compound & space group & system & method & strain normal to the (001) plane [%] \\
\hline
cadmium gallium oxide & P$\bar{4}$2m & +1.2% equibiaxial strain in (001) & r2SCAN meta-GGA & -1.157 \\